According to DFT (r2SCAN), Sc3MgN (Cm) has an energy above the ground-state hull of 62 meV per atom, a crystal binding energy relative to isolated atoms of 4.56 eV/atom, a density of states at the Fermi level of 0.72 per eV per atom, a bare Sommerfeld coefficient of 8.50 mJ/(mol K²) and a density of 3.02 g/cc. At the DFT (r2SCAN) level, ScMg4In5 (P4/mmm) shows an energy above the ground-state hull of 47 meV per atom, a crystal binding energy relative to isolated atoms of 2.50 eV/atom, a density of states at the Fermi level of 0.39 per eV per atom, a bare Sommerfeld coefficient of 9.1 mJ/(mol K²) and a density of 5.27 g/cc. At the DFT (r2SCAN) level, the manganese palladium arsenide MnPd$_3$As$_2$ (No. 2) shows an energy above the ground-state hull of 90 meV per atom, a crystal binding energy relative to isolated atoms of 3.88 eV/atom, a density of states at the Fermi level of 0.53 per eV per atom, a bare Sommerfeld coefficient of 7.44 mJ/(mol K²) and a density of 9.25 g/cc. At the DFT (r2SCAN) level, the niobium iron boride NbFeB (No. 62) shows an energy above the ground-state hull of 55 meV per atom, a crystal binding energy relative to isolated atoms of 6.28 eV/atom, a density of states at the Fermi level of 0.27 per eV per atom, a bare Sommerfeld coefficient of 1.92 mJ/(mol K²) and a density of 7.84 g/cc. At the DFT (r2SCAN) level, the Hf-Pt-Zn compound HfPt$_2$Zn (No. 225) shows an energy above the ground-state hull of 67 meV per atom, a crystal binding energy relative to isolated atoms of 5.72 eV/atom, a density of states at the Fermi level of 0.43 per eV per atom, a bare Sommerfeld coefficient of 4.04 mJ/(mol K²), a density of 16.15 g/cc and a formation energy E$_f$ calculated with spin–orbit coupling (SOC) of -0.899 eV/atom. At the DFT (r2SCAN) level, the Y-Zn-Al compound Y$_3$Zn$_4$Al$_2$ (No. 12) shows an energy above the ground-state hull of 5 meV per atom, a crystal binding energy relative to isolated atoms of 3.32 eV/atom, a density of states at the Fermi level of 0.60 per eV per atom, a bare Sommerfeld coefficient of 12.78 mJ/(mol K²) and a density of 5.26 g/cc. According to DFT (r2SCAN), the La-Sc-Al compound LaScAl$_2$ (No. 123) has an energy above the ground-state hull of 51 meV per atom, a crystal binding energy relative to isolated atoms of 4.21 eV/atom, a density of states at the Fermi level of 0.49 per eV per atom, a bare Sommerfeld coefficient of 4.60 mJ/(mol K²) and a density of 4.24 g/cc. According to DFT (r2SCAN), NbRhIn (Immm) has an energy above the ground-state hull of 58 meV per atom, a crystal binding energy relative to isolated atoms of 5.11 eV/atom, a density of states at the Fermi level of 0.39 per eV per atom, a bare Sommerfeld coefficient of 2.79 mJ/(mol K²) and a density of 10.03 g/cc. At the DFT (r2SCAN) level, Y5Ru4Zn (P4/mmm) shows an energy above the ground-state hull of 16 meV per atom, a crystal binding energy relative to isolated atoms of 5.06 eV/atom, a density of states at the Fermi level of 0.66 per eV per atom, a bare Sommerfeld coefficient of 15.6 mJ/(mol K²) and a density of 7.52 g/cc. At the DFT (r2SCAN) level, the scandium iron cobalt boride ScFeCoB$_2$ (No. 119) shows an energy above the ground-state hull of 138 meV per atom, a crystal binding energy relative to isolated atoms of 5.65 eV/atom, a density of states at the Fermi level of 0.38 per eV per atom, a bare Sommerfeld coefficient of 4.50 mJ/(mol K²) and a density of 5.86 g/cc. At the DFT (r2SCAN) level, the yttrium gold germanide Y$_2$AuGe$_2$ (No. 12) shows an energy above the ground-state hull of 51 meV per atom, a crystal binding energy relative to isolated atoms of 4.78 eV/atom, a density of states at the Fermi level of 0.48 per eV per atom, a bare Sommerfeld coefficient of 5.65 mJ/(mol K²), a density of 8.06 g/cc and a formation energy E$_f$ calculated with spin–orbit coupling (SOC) of -0.904 eV/atom. According to r2SCAN+rVV10, Ba6AsSe2Cl3 (C2/m) has an energy above the ground-state hull of 4 meV per atom, a crystal binding energy relative to isolated atoms of 4.38 eV/atom, a density of states at the Fermi level of 0.32 per eV per atom, a bare Sommerfeld coefficient of 9.1 mJ/(mol K²) and a density of 4.72 g/cc. According to DFT (r2SCAN), the calcium palladium arsenide CaPd$_5$As$_2$ (No. 71) has an energy above the ground-state hull of 33 meV per atom, a crystal binding energy relative to isolated atoms of 4.15 eV/atom, a density of states at the Fermi level of 0.64 per eV per atom, a bare Sommerfeld coefficient of 12.08 mJ/(mol K²) and a density of 8.57 g/cc. As measured, Be2Mo (P63/mmc) has a density of 6.058 g/cm³ (X-ray density). At the DFT (r2SCAN) level, C14 Be$_2$Mo (No. 194) shows an energy above the ground-state hull of 0.0 meV per atom, a crystal binding energy relative to isolated atoms of 4.74 eV/atom, a density of states at the Fermi level of 0.31 per eV per atom, a bare Sommerfeld coefficient of 2.22 mJ/(mol K²) and a density of 6.09 g/cc. At the DFT (r2SCAN) level, Ni3RuPt (P-1) shows an energy above the ground-state hull of 104 meV per atom, a crystal binding energy relative to isolated atoms of 5.16 eV/atom, a density of states at the Fermi level of 1.22 per eV per atom, a bare Sommerfeld coefficient of 14.40 mJ/(mol K²), a density of 12.76 g/cc and a formation energy E$_f$ calculated with spin–orbit coupling (SOC) of 0.031 eV/atom. As measured, U2Mn3Si5 (P4/mnc) has a density of 8.45 g/cm³ (tetragonal, directly measured, not X-ray). According to DFT (r2SCAN), the uranium manganese silicide U$_2$Mn$_3$Si$_5$ (No. 128) has an energy above the ground-state hull of 0.0 meV per atom, a crystal binding energy relative to isolated atoms of 4.83 eV/atom, a density of states at the Fermi level of 0.74 per eV per atom, a bare Sommerfeld coefficient of 17.5 mJ/(mol K²), a density of 8.40 g/cc and a formation energy E$_f$ calculated with spin–orbit coupling (SOC) of -0.449 eV/atom. At the DFT (r2SCAN) level, the Hf-Co-Rh compound HfCoRh$_2$ (No. 123) shows an energy above the ground-state hull of 47 meV per atom, a crystal binding energy relative to isolated atoms of 6.11 eV/atom, a density of states at the Fermi level of 0.49 per eV per atom, a bare Sommerfeld coefficient of 4.56 mJ/(mol K²), a density of 12.51 g/cc and a formation energy E$_f$ calculated with spin–orbit coupling (SOC) of -0.621 eV/atom. According to r2SCAN+rVV10, W$_2$TiTe$_2$Se$_4$ (No. 156) has an energy above the ground-state hull of 127 meV per atom, a crystal binding energy relative to isolated atoms of 4.73 eV/atom, a density of states at the Fermi level of 0.24 per eV per atom, a bare Sommerfeld coefficient of 5.13 mJ/(mol K²), a density of 7.84 g/cc and a formation energy E$_f$ calculated with spin–orbit coupling (SOC) of -0.542 eV/atom. According to DFT (r2SCAN), LaY2Ni3In3 (Amm2) has an energy above the ground-state hull of 24 meV per atom, a crystal binding energy relative to isolated atoms of 4.23 eV/atom, a density of states at the Fermi level of 0.73 per eV per atom, a bare Sommerfeld coefficient of 15.39 mJ/(mol K²) and a density of 7.45 g/cc. At the DFT (r2SCAN) level, the Y-Rh-Al compound Y$_6$RhAl$_2$ (No. 189) shows an energy above the ground-state hull of 46 meV per atom, a crystal binding energy relative to isolated atoms of 4.57 eV/atom, a density of states at the Fermi level of 0.95 per eV per atom, a bare Sommerfeld coefficient of 20.25 mJ/(mol K²) and a density of 4.74 g/cc. According to DFT (r2SCAN), Fr3Be2F8 (R-3m) has an energy above the ground-state hull of 46 meV per atom, a density of states at the Fermi level of 0.82 per eV per atom, a bare Sommerfeld coefficient of 25.0 mJ/(mol K²), a density of 5.56 g/cc and a formation energy E$_f$ calculated with spin–orbit coupling (SOC) of -3.006 eV/atom. At the DFT (r2SCAN) level, the Cr-Fe compound CrFe$_4$ (No. 69) shows an energy above the ground-state hull of 99 meV per atom, a crystal binding energy relative to isolated atoms of 4.33 eV/atom, a density of states at the Fermi level of 0.67 per eV per atom, a bare Sommerfeld coefficient of 7.90 mJ/(mol K²) and a density of 7.92 g/cc. At the DFT (r2SCAN) level, Sc2InC (R-3m) shows an energy above the ground-state hull of 6 meV per atom, a crystal binding energy relative to isolated atoms of 5.20 eV/atom, a density of states at the Fermi level of 0.27 per eV per atom, a bare Sommerfeld coefficient of 2.60 mJ/(mol K²) and a density of 4.86 g/cc. At the DFT (r2SCAN) level, the Sc-Rh-Ag compound Sc$_8$RhAg$_2$ (No. 12) shows an energy above the ground-state hull of 16 meV per atom, a crystal binding energy relative to isolated atoms of 4.25 eV/atom, a density of states at the Fermi level of 0.48 per eV per atom, a bare Sommerfeld coefficient of 12.5 mJ/(mol K²) and a density of 4.76 g/cc. According to DFT (r2SCAN), the Sc-Zr-Ir-Ga compound ScZrIr$_2$Ga$_4$ (No. 38) has an energy above the ground-state hull of 30 meV per atom, a crystal binding energy relative to isolated atoms of 5.19 eV/atom, a density of states at the Fermi level of 0.53 per eV per atom, a bare Sommerfeld coefficient of 10.00 mJ/(mol K²), a density of 9.97 g/cc and a formation energy E$_f$ calculated with spin–orbit coupling (SOC) of -0.773 eV/atom. At the DFT (r2SCAN) level, the scandium tin nitride Sc$_7$Sn$_3$N$_2$ (No. 139) shows an energy above the ground-state hull of 15 meV per atom, a crystal binding energy relative to isolated atoms of 5.18 eV/atom, a density of states at the Fermi level of 0.52 per eV per atom, a bare Sommerfeld coefficient of 14.8 mJ/(mol K²), a density of 5.02 g/cc and a formation energy E$_f$ calculated with spin–orbit coupling (SOC) of -1.214 eV/atom. At the DFT (r2SCAN) level, the Ba-Pt-Au compound Ba$_3$Pt$_2$Au$_4$ (No. 12) shows an energy above the ground-state hull of 54 meV per atom, a crystal binding energy relative to isolated atoms of 4.24 eV/atom, a density of states at the Fermi level of 0.32 per eV per atom, a bare Sommerfeld coefficient of 6.66 mJ/(mol K²), a density of 10.66 g/cc and a formation energy E$_f$ calculated with spin–orbit coupling (SOC) of -0.750 eV/atom. At the DFT (r2SCAN) level, the Rh-Zn-Ga-Sn compound Rh$_4$Zn$_2$GaSn (No. 123) shows an energy above the ground-state hull of 0.0 meV per atom, a crystal binding energy relative to isolated atoms of 4.46 eV/atom, a density of states at the Fermi level of 0.16 per eV per atom, a bare Sommerfeld coefficient of 3.04 mJ/(mol K²), a density of 10.74 g/cc and a formation energy E$_f$ calculated with spin–orbit coupling (SOC) of -0.604 eV/atom. When Pu5Ir3 (I4/mcm) is measured, the density is 17.18 g/cm³ (W5Si3 type, X-ray density). According to DFT (r2SCAN), Pu5Ir3 (I4/mcm) has an energy above the ground-state hull of 0.0 meV per atom, a crystal binding energy relative to isolated atoms of 5.34 eV/atom, a density of states at the Fermi level of 1.40 per eV per atom, a bare Sommerfeld coefficient of 26.48 mJ/(mol K²), a density of 16.64 g/cc and a formation energy E$_f$ calculated with spin–orbit coupling (SOC) of -0.660 eV/atom. According to DFT (r2SCAN), BiP$_2$O$_6$ (No. 63) has an energy above the ground-state hull of 106 meV per atom, a crystal binding energy relative to isolated atoms of 4.89 eV/atom, a density of states at the Fermi level of 0.05 per eV per atom, a bare Sommerfeld coefficient of 1.08 mJ/(mol K²), a density of 4.65 g/cc and a formation energy E$_f$ calculated with spin–orbit coupling (SOC) of -1.962 eV/atom. According to DFT (r2SCAN), the calcium ruthenium gallium carbide CaRu$_2$GaC (No. 63) has an energy above the ground-state hull of 19 meV per atom, a crystal binding energy relative to isolated atoms of 5.31 eV/atom, a density of states at the Fermi level of 0.64 per eV per atom, a bare Sommerfeld coefficient of 7.55 mJ/(mol K²) and a density of 6.81 g/cc. At the DFT (r2SCAN) level, the Mn-Rh-Pt compound Mn$_3$Rh$_3$Pt$_2$ (No. 65) shows an energy above the ground-state hull of 49 meV per atom, a crystal binding energy relative to isolated atoms of 5.12 eV/atom, a density of states at the Fermi level of 0.71 per eV per atom, a bare Sommerfeld coefficient of 13.36 mJ/(mol K²), a density of 12.63 g/cc and a formation energy E$_f$ calculated with spin–orbit coupling (SOC) of -0.441 eV/atom.